DFT results

MgSiAsP (space group I212121); r2SCAN; principal EFG component Vzz at the Mg site: 1.25 ×10²¹ V/m²; Mg quadrupolar asymmetry parameter ηQ: 0.29; abs(CQ) for Mg: 6.01 MHz; highest zero-field quadrupole resonance frequency of the Mg nuclei: 1.77 MHz; principal EFG component Vzz at the Si site: -0.34 ×10²¹ V/m²; Si quadrupolar asymmetry parameter ηQ: 0.49
F5 Na1 O1 Rb2 V1 (space group I4mm), temperature: 300; Boltzmann equation in r2SCAN+U; mean fractional linewidth ⟨Γ/ω⟩ at T = 300 K from the r2SCAN+U phonon Boltzmann equation: 4.63 %; proportion of κ_lat due to intermode phonon tunnelling at 300 K (Boltzmann transport, r²SCAN+U): 9.49 %
Ac5 Ga1 Te4 (space group I4/m); r2SCAN+rVV10, for the best-conducting or the mean polarisation (remark: above a zero of ε1 at 1.05 eV that is too damped to count); lowest plasmon energy (best-conducting or mean polarization): 11.21 eV
cubic (NH4)2TeBr6; r2SCAN+rVV10; mean N Bader volume: 16.5 Å^3; mean H Bader volume: 3.3 Å^3; mean Te Bader volume: 19.1 Å^3; mean Br Bader volume: 37.0 Å^3
N2 Sc1 Zr1 (space group P4/mmm), under uniaxial strain of -1.5% in the [110] direction; PBEsol; electronic density of states near the Fermi level (within about 0.2 eV): 0.215 states/eV per atom; mean magnitude of the group velocity on the Fermi surface: 8.930 10⁵ m/s; total energy per atom referenced to zero strain: 4.148 meV atom⁻¹; stress along the uniaxial loading direction (positive for tension): -7.891 GPa
Z-phase NbCrN, -0.8% (100) biaxial strain; SOGGA; electronic density of states near the Fermi level (within about 0.2 eV): 0.377 states/eV per atom; total energy per atom referenced to zero strain: 2.575 meV atom⁻¹; average in-plane stress (tensile positive): -4.588 GPa
Mo2 O8 P1 (space group P2_12_12_1); r2SCAN+U; magnetization: 0.077 T; spin polarization ratio at the Fermi level: 100 %
Ti5InGa4 (space group P4/mmm); r2SCAN; unscreened Drude ħω_p: 4.35 eV; minimum unscreened plasma energy over polarizations: 2.42 eV; energy of the lowest-lying plasmon: 15.07 eV; solar absorptance of an opaque sample: 47 %; VLT (10 nm film): 26 %; spectral extent of optical hyperbolicity: 0.00 eV